Calculated properties

Meep, on r²SCAN+rVV10 run on Zr10In3Bi3 in P-62m, gap: HSE06 finished: mask-induced best-focus difference between two pitches = 6.5 nm, dense-line contrast of the mask = 94.8 %